Calculated properties

| Crystal | Space group | Theory | Result | experimental value |
|---|---|---|---|---|
| LaTiSbO6 | P312 | DFT-r2SCAN | energy above the convex hull 8 meV atom⁻¹; cohesion energy 5.98 eV atom⁻¹; density ρ 5.48 g/cm^3; formation energy per atom including spin-orbit coupling -2.838 eV atom⁻¹ | - |
| Ag3V4S8 | Cm | DFT-r2SCAN | energy above the convex hull 7 meV atom⁻¹; cohesion energy 4.26 eV atom⁻¹; density ρ 4.65 g/cm^3 | - |
| MnP2O7 | P63/m | r2SCAN+U | energy above the convex hull 9 meV atom⁻¹; density ρ 3.10 g/cm^3 | - |
| Na2TlMnCl8 | P-1 | r2SCAN+U+rVV10 | energy above the convex hull 25 meV atom⁻¹; density ρ 3.28 g/cm^3; formation energy per atom including spin-orbit coupling -1.368 eV atom⁻¹ | - |
| C18H34N4O6 | P-1 | r2SCAN+rVV10 | energy above the convex hull 85 meV atom⁻¹; cohesion energy 4.48 eV atom⁻¹; density ρ 1.36 g/cm^3 | - |
| Ce2AlTaN5 | Cmc21 | DFT-r2SCAN | energy above the convex hull 67 meV atom⁻¹; cohesion energy 6.36 eV atom⁻¹; density ρ 8.30 g/cm^3; formation energy per atom including spin-orbit coupling -1.538 eV atom⁻¹ | - |
| Pa(SO4)2Br | P-3m1 | DFT-r2SCAN | energy above the convex hull 0.0 meV atom⁻¹; cohesion energy 4.93 eV atom⁻¹; density ρ 4.53 g/cm^3; formation energy per atom including spin-orbit coupling -1.908 eV atom⁻¹ | - |
| PbSe6Br2 | C2/m | r2SCAN+rVV10 | energy above the convex hull 64 meV atom⁻¹; cohesion energy 2.76 eV atom⁻¹; density ρ 5.09 g/cm^3; formation energy per atom including spin-orbit coupling -0.259 eV atom⁻¹ | - |
| PbCu3V2O8Cl2 | Ibam | DFT-r2SCAN | energy above the convex hull 0.0 meV atom⁻¹; cohesion energy 4.73 eV atom⁻¹; density ρ 5.03 g/cm^3; formation energy per atom including spin-orbit coupling -1.638 eV atom⁻¹ | density = 4.81 g/cm³ (leningradite, single crystal, measured specific gravity) |
| CsRbPdSe2 | Imm2 | r2SCAN+rVV10 | energy above the convex hull 8 meV atom⁻¹; cohesion energy 3.34 eV atom⁻¹; density ρ 5.27 g/cm^3 | - |
| KAsIF3 | P-1 | DFT-r2SCAN | energy above the convex hull 0.0 meV atom⁻¹; cohesion energy 3.39 eV atom⁻¹; density ρ 3.55 g/cm^3; formation energy per atom including spin-orbit coupling -2.113 eV atom⁻¹ | - |
| Ba2NpS4 | Pbam | r2SCAN+rVV10 | energy above the convex hull 26 meV atom⁻¹; cohesion energy 5.32 eV atom⁻¹; density ρ 5.19 g/cm^3; formation energy per atom including spin-orbit coupling -2.236 eV atom⁻¹ | - |
| CsLi2BaCl5 | P4/mmm | r2SCAN+rVV10 | energy above the convex hull 4 meV atom⁻¹; cohesion energy 3.89 eV atom⁻¹; density ρ 3.24 g/cm^3 | - |
| AgAlSnSe4 | Imma | DFT-r2SCAN | energy above the convex hull 33 meV atom⁻¹; cohesion energy 3.41 eV atom⁻¹; density ρ 5.60 g/cm^3; formation energy per atom including spin-orbit coupling -0.570 eV atom⁻¹ | - |
| NH4PH2S2 | Cmme | r2SCAN+rVV10 | energy above the convex hull 0.0 meV atom⁻¹; cohesion energy 3.18 eV atom⁻¹; density ρ 1.57 g/cm^3 | - |
| RbHgRhF6 | P312 | DFT-r2SCAN | energy above the convex hull 6 meV atom⁻¹; cohesion energy 3.37 eV atom⁻¹; density ρ 4.91 g/cm^3; formation energy per atom including spin-orbit coupling -2.043 eV atom⁻¹ | - |